Computed values

r2SCAN+rVV10 run on P-4m2 HgCdTe2 (112) [zincblende (110)] covered by P6_3/mmc La (0001) (remark: this method failed a lab check: work of separation) finished: work of separation = 1.81 J m-2
r2SCAN+rVV10 run on Cmc2_1 Bi2GeO5 (110) covered by Pnma Ru4Si3 (001) (remark: this method failed a lab check: work of separation) finished: work of separation = 1.87 J m-2
r2SCAN+rVV10 run on P4mm PbTiO3 (100) covered by P4_2/mnm TaO2 (110) (remark: this method failed a lab check: work of separation) finished: work of separation = 1.94 J m-2
r2SCAN+rVV10 run on Cmcm SnSe (010) covered by P6_3/mmc MoSe2 (0001) finished: work of separation = 0.42 J m-2, shortest interatomic distance across the interface = 3.49 Å, potential step due to the interface dipole = 0.16 eV